{"formula": "SnZn3S2F6", "sg": "P-3m1", "xc": "DFT-r2SCAN", "NN Sn–F separation [Å]": 1.99, "NN Zn–S separation [Å]": 2.21}
{"formula": "Y5CsS8", "sg": "C2/m", "xc": "r²SCAN+rVV10", "calculated VBM–CBM gap [eV]": 2.54}
{"formula": "MgP2", "sg": "Cmce", "xc": "r²SCAN with spin–orbit coupling", "remark": "The undoped crystal's own electrons and holes change the coefficient by 10 μV/K or more up to 10¹⁸ per cm³ at 900 K, and the second set's often at heavier doping and lower temperature too. Those values hang on the gap, and on giving electrons and holes the same relaxation time. r2SCAN usually makes a gap too narrow. HSE06 gives these bands a gap of 1.30 eV", "intrinsic Seebeck coefficient at 600 K [μV/K]": -421, "intrinsic Seebeck coefficient at 900 K [μV/K]": -300}
{"formula": "Pb2Be4O7", "sg": "P63mc", "xc": "DFT-r2SCAN", "bulk modulus K [GPa]": 173}